Simulation summary

NaSrHgBi [P42/mmc] by AMSET without the carriers' screening of phonons (r2SCAN's bands fitted to HSE06's, with spin-orbit coupling) -> Fröhlich scattering fraction for holes in the impurity-free crystal at 300 K 98 %